Q: What does RPBE give for the (103) face of ErNi2Si2 [I4/mmm]?
A: The non-dissociative N2 adsorption energy with the RPBE functional is -0.27 eV.

Q: What does RPBE give for the (110) surface of B2 TiOs [Pm-3m]?
A: The non-dissociative N2 adsorption energy with the RPBE functional is -0.72 eV.